According to r2SCAN+rVV10, the (010) surface plane of TiIrGe (Pnma) (t_film = 3.9 Å) (remark: doubtful: it includes the strain energy of another functional's geometry) has a surface formation energy of 2.0 J/m^2.

According to DFT-r2SCAN, Eu2AuGe3 (Fmmm) has an orbital-resolved DOS at E_F for Eu 5d (eV⁻¹ per Eu atom) of 0.29, an orbital-resolved DOS at E_F for Eu 4f (eV⁻¹ per Eu atom) of 0.69, an orbital-resolved DOS at E_F for Au 5d (eV⁻¹ per Au atom) of 0.046, an orbital-resolved DOS at E_F for Ge 4s (eV⁻¹ per Ge atom) of 0.010 and an orbital-resolved DOS at E_F for Ge 4p (eV⁻¹ per Ge atom) of 0.15.

At the DFT-r2SCAN level, Mg3In5 (I4/mmm) shows an orbital-resolved DOS at E_F for In 5s (eV⁻¹ per In atom) of 0.11 and an orbital-resolved DOS at E_F for In 5p (eV⁻¹ per In atom) of 0.35.

At the DFT-r2SCAN level, ZrVNi (Imma) shows a cell volume per atom of 15 Å^3/atom.

According to r2SCAN+D3(BJ)-ATM, C2H6Se6 (P21/c) has a calculated smallest direct gap of 0.660 eV.

At the DFT-HSE06 level, FeV2O6 (P42nm) shows a calculated bandgap of 2.2 eV.

At the DFT-r2SCAN level, YCu4Al8 (I4/mmm) shows a mean vibrational wavenumber of the Y sublattice of 151 cm-1, a mean vibrational wavenumber of the Cu sublattice of 152 cm-1 and a mean vibrational wavenumber of the Al sublattice of 262 cm-1.

At the DFT-r2SCAN level, Ag4ZnIn (C2/m) shows an elastic constant C46 of 13.1 GPa.